VRhIr2 in Ama2 was studied in r2SCAN, where its mean Bader basin volume (V) equals 8.6 Å³, its mean Bader basin volume (Rh) equals 14.2 Å³ and its mean Bader basin volume (Ir) equals 15.9 Å³.

Within strained cells' levels (r2SCAN, without spin-orbit coupling), Sr3P2 in I-42d is found to have a holes' deformation potential of 1.9 eV.

Within HSE06, lanthanum substituting for tin in Zn–Sn–O glass (20 at.% Zn, 20 at.% Sn and 60 at.% O) (remark: this method missed its lab check; a learned potential made the glass; only 2 of 6 sites gave a value) is found to have a standard deviation over sites of the vertical level above valence band (charge -1 to 0) of 0.10 eV.

FrAuUSe3 in Cmcm was studied in r2SCAN+rVV10, where its mean Bader basin volume (Fr) equals 40.5 Å³, its mean Bader basin volume (Au) equals 23.8 Å³, its mean Bader basin volume (U) equals 20.5 Å³ and its mean Bader basin volume (Se) equals 32.5 Å³.

BaGaF5 in C2/c was studied in r2SCAN, where its energy above hull equals 82 meV/atom, its cohesive energy equals 4.77 eV/atom and its density equals 4.34 g/cm³.

Mo3Rh2Co in P-6m2 (at 2 GPa) was studied in PET-OMat-S (machine-learned potential), where its volume equals 14.1 Å³/atom.

N on O's site in Ca4Al2Si2O11 in C2 (site 4c at 0.02 0.79 0.75) was studied in DD-RSH-CAM, where its transition level above valence band (+1/0) equals 1.87 eV, its transition level below conduction band (+1/0) equals 6.51 eV, its transition level above valence band (0/-1) equals 3.06 eV and its transition level below conduction band (0/-1) equals 5.32 eV.

ScHfIr2 in I4/mmm was studied in r2SCAN, where its volume equals 17.0 Å³/atom.

Y3MgAlS7 in P63 was studied in r2SCAN, where its vibrational free energy (50 K) equals 42 meV/atom, its vibrational free energy (100 K) equals 39 meV/atom, its vibrational free energy (200 K) equals 25 meV/atom, its vibrational free energy (298 K) equals 1 meV/atom, its vibrational free energy (600 K) equals -113 meV/atom and its vibrational free energy (1000 K) equals -322 meV/atom.

Rb4GaBr5 in I4 was studied in r2SCAN+rVV10 shifted to the HSE06 gap, where its refractive index at 589 nm (across c) equals 1.77 and its refractive index at 589 nm (along c) equals 1.78.

Cd2SiGeO6 in R-3 (R-3 order with 0% unlike pairs) was studied in HSE06, where its calculated band gap equals 3.75 eV.

NbBO4 in I41/amd was studied in r2SCAN, where its electron mass (in the ab plane) equals 4.7 m_e and its electron mass (along c) equals 5.2 m_e.